Computed values

Task: estimate the PBEsol+DMFT result for Co3Ga (Immm, no. 71).
Answer: γ 124.68 mJ/(mol K²)

Q: What does PBEsol+DMFT give for FeAl2 (Fmmm)?
A: The γ is 16.959 mJ/(mol K²).

Task: estimate the PBEsol+DMFT result for RuFeIr4 (Pmmm, no. 47).
Answer: γ 25.440 mJ/(mol K²)

Q: What does PBEsol+DMFT give for CoN (F-43m) (+2% biaxial strain in the (110) plane, other dimensions held)?
A: The γ is 5.736 mJ/(mol K²).

Q: What does PBEsol+DMFT give for Ta4Nb3 (P6/mmm, no. 191)?
A: The γ is 18.151 mJ/(mol K²).

Task: estimate the PBEsol+DMFT result for BaRh2GeAs (Fmm2, no. 42).
Answer: γ 5.825 mJ/(mol K²)

Q: What does PBEsol+DMFT give for Cr2Ir (Cmcm, no. 63)?
A: The γ is 10.428 mJ/(mol K²).

Task: estimate the PBEsol+DMFT result for RuAl7 (P4/mmm, no. 123).
Answer: γ 7.704 mJ/(mol K²)

Task: estimate the PBEsol+DMFT result for HfZrCoNi (Amm2).
Answer: γ 8.308 mJ/(mol K²)

Task: estimate the PBEsol+DMFT result for Zr3NbSi2C2 (P3m1, no. 156).
Answer: γ 11.464 mJ/(mol K²)

Q: What does PBEsol+DMFT give for CaNbO3 (R3c)?
A: The γ is 5.915 mJ/(mol K²).

Task: estimate the PBEsol+DMFT result for ScTiGe (P4/nmm, no. 129).
Answer: γ 7.380 mJ/(mol K²)